With r2SCAN+rVV10, we obtain for rhombohedral InSnSb [No. 160] a centroid of the occupied Sn 5p PDOS (E$_{F}$ = 0) of -3.37 eV, a Sb 5s electron count per atom (filled states) of 1.6, a centroid of the occupied Sb 5s PDOS (E$_{F}$ = 0) of -9.35 eV, a Sb 5p electron count per atom (filled states) of 3.4 and a centroid of the occupied Sb 5p PDOS (E$_{F}$ = 0) of -3.04 eV. Calculations on La4SnAs2Te [P2/m] with r2SCAN+rVV10 yield a centroid of the occupied Te 5s PDOS (E$_{F}$ = 0) of -11.51 eV, a Te 5p electron count per atom (filled states) of 4.4 and a centroid of the occupied Te 5p PDOS (E$_{F}$ = 0) of -3.24 eV.